Computed values

ZnIn₃AsSe₄ in P1, #1, n-type conduction; HSE06 + SOC; maximum PF/τ at 300 K 1.4 ×10¹⁰ W/(m K² s); maximum PF/τ at 600 K 3.9 ×10¹⁰ W/(m K² s); maximum PF/τ at 900 K 6.9 ×10¹⁰ W/(m K² s)